Computed values

formula & space group & theory & V/N [Å³ per atom] \\
\hline
Fe2 Rb1 Te3 & Cmcm, orthorhombic & r2SCAN+rVV10 & 31 \\